RhLaAsO in #129 was studied in r2SCAN meta-GGA, where its absorption cross section per unit volume of a small sphere in water from 400 to 700 nm equals 12 μm²/μm³ and its absorption cross section per unit volume of a small sphere in water from 700 to 1350 nm equals 8.8 μm²/μm³.

Within r2SCAN meta-GGA, Pd5Bi in C2/m is found to have a calculated band gap Eg of 0.00 eV.